crystal & space group & functional & result \\
\hline
TlCaI$_3$ & Pnma, orthorhombic & r2SCAN+rVV10 & volume per atom 38.7 Å³/atom \\
AlZrCN & R3m, rhombohedral & DFT-PBEsol & calculated energy gap 0.00 eV \\